Simulation summary

crystal; space group; case; method; remark; result
Ge3LaSc; No. 194; -; r2SCAN; -; "(ρλ)_max (worst transport axis) 27.2 ×10⁻¹⁶ Ω m²; spin polarization of the current -27 %"
Pb3CdSe4; C2/m; -; TASK; -; harmonic mean of the directional hole effective masses 0.276 mₑ
Ni4Sn6Y; No. 121; -; r2SCAN; -; "ε2 at 0.5 eV excluding the intraband (Drude) term 117; ε2 at 0.75 eV excluding the intraband (Drude) term 51; ε2 at 1 eV excluding the intraband (Drude) term 25; ε2 at 1.25 eV excluding the intraband (Drude) term 20; ε2 at 1.5 eV excluding the intraband (Drude) term 15; ε2 at 2 eV excluding the intraband (Drude) term 23"
HfV4Zr; No. 22; -; r2SCAN; -; "principal EFG component Vzz at the Hf site 15.1 ×10²¹ V/m²; EFG asymmetry parameter η at the Hf site 0.41; magnitude of the Hf quadrupole coupling constant 1230 MHz; highest NQR transition frequency for Hf 259 MHz; principal EFG component Vzz at the Zr site 9.38 ×10²¹ V/m²; EFG asymmetry parameter η at the Zr site 0.23"
S3SnSr; No. 148; -; r2SCAN+rVV10 shifted to the HSE06 gap; -; "RI at 589 nm (polarization ⊥ c) 2.62; index of refraction for c-polarized light (589 nm) 2.50"
BBiCd2F4; No. 122; -; HSE06; -; calculated band gap Eg 1.60 eV
C6Ca3FeMg2O18; No. 2; -; r2SCAN+U; -; "ω_max 1577 cm^-1; frequency of the highest longitudinal optical (LO) mode at the Γ point 1570 cm^-1; first moment of the normalized phonon density of states 564 cm^-1; Debye temp. (from avg. phonon frequency) 1082 K; widest gap in the phonon density of states 296 cm^-1; ZPE 104.8 meV atom⁻¹"
BrCuS2; No. 14; -; r2SCAN+rVV10; -; "CB effective mass mn* within the layers 1.3 mₑ; me* (DOS) 3.6 mₑ; effective density of states for electrons at room temperature 1.7e+20 per cm³; E_CB2 − E_CB1 0.00 eV; hole effective mass 1.5 mₑ; hole eff. mass (in-plane) 1.1 mₑ"
CdF6PbZn; No. 163; -; r2SCAN; -; "electron effective mass in the ab plane 0.60 mₑ; c-axis electron effective mass 0.72 mₑ"
O4SiSr2; No. 70; holes; HSE06 with spin–orbit coupling; -; "maximum power factor divided by relaxation time at room temperature 17 ×10¹⁰ W/(m K² s); maximum power factor divided by relaxation time at 600 K 22 ×10¹⁰ W/(m K² s); maximum power factor divided by relaxation time at 900 K 24 ×10¹⁰ W/(m K² s)"
Mo3Se6Te2W; No. 156; -; r2SCAN with spin–orbit coupling; The undoped crystal's own electrons and holes change the coefficient by 10 μV/K or more up to 10¹⁸ per cm³ at 600 K and up to 10²⁰ at 900 K, and the second set's often at heavier doping and lower temperature too. Those values, of which some even have their sign reversed, hang on the gap, and on giving electrons and holes the same relaxation time. r2SCAN usually makes a gap too narrow. HSE06 gives these bands a gap of 0.83 eV; "Seebeck coefficient Sa of the undoped material at room temperature -122 μV K⁻¹; Seebeck coefficient Sa of the undoped material at 600 K -126 μV K⁻¹; Seebeck coefficient Sa of the undoped material at 900 K -123 μV K⁻¹"
Ca8IrGa2; C2/m; -; r2SCAN; -; "NN Ca–Ir separation 2.95 angstrom; NN Ca–Ga separation 3.06 angstrom"
Ca6O8Pd; No. 225; -; r2SCAN; -; "Froehlich coupling parameter of the electron polaron 2.47; electron-polaron binding energy Eb 160 meV; electron polaron effective mass 1.5 mₑ; hole Fröhlich coupling constant 4.29; hole polaron binding energy 286 meV"
F5Na2Sb; No. 19; -; r2SCAN; signs depend on the cell's orientation; "piezoelectric stress constant (e14) -0.01 C/m²; piezoelectric stress constant (e25) -0.09 C/m²; piezoelectric stress constant (e36) -0.11 C/m²"
P2Pd4SnSr; No. 123; -; r2SCAN; -; "optical absorption per unit volume of a small spherical particle in water between 400 and 700 nm 25 μm²/μm³; optical absorption per unit volume of a small spherical particle in water between 700 and 1350 nm 7.2 μm²/μm³"
Cd4SeTe4Zn; No. 160; -; SevenNet-l3i5 (machine-learned potential); -; average volume per atom 33.7 Å3/atom
BaMnO4; No. 19; -; r2SCAN+U; -; net magnetization 0.17 μB/atom
B2HfO6Sr; No. 167; -; SevenNet-l3i5 (machine-learned potential); -; lowest zone-centre optic mode frequency (negative when imaginary) 47.60 cm^-1
SbB3N2P2; P3m1; -; MS-B86bl; doubtful: it includes the strain energy of another functional's geometry; E_f 0.03 eV atom⁻¹
C12H14CaN8; No. 14; -; HSE06; -; "calculated direct gap Eg^dir 5.27 eV; calculated band gap with SOC 5.21 eV"
Hg(ClO4)2·6H2O; P-3m1; -; r2SCAN+rVV10 shifted to the HSE06 gap; -; "direct absorption edge (α = 1 μm⁻¹) 6.18 eV; calculated onset–gap separation (E_onset − E_gap) 0.54 eV; direct absorption edge (α = 10 μm⁻¹) 6.50 eV; 589 nm absorption coefficient due to k-conserving transitions 0.00 per μm; ideal solar cell efficiency η (thickness L = 0.5 μm, direct absorption) 0.0 %"
TiCrP; P-62m; -; r2SCAN; -; "rms atomic displacement of titanium per Cartesian direction at 0 K 0.040 angstrom; rms atomic displacement of chromium per Cartesian direction at 0 K 0.037 angstrom; rms atomic displacement of phosphorus per Cartesian direction at 0 K 0.042 angstrom"
Na5NpO6; C2/m; holes; HSE06 with spin–orbit coupling; The holes are so heavy that they may hop rather than move in bands, which the calculation assumes; "maximum power factor divided by relaxation time at room temperature 8.0 ×10¹⁰ W/(m K² s); maximum power factor divided by relaxation time at 600 K 6.8 ×10¹⁰ W/(m K² s); maximum power factor divided by relaxation time at 900 K 6.0 ×10¹⁰ W/(m K² s)"
SrPd2Sb; R-3m; -; BEEF-vdW; -; E_f -0.74 eV atom⁻¹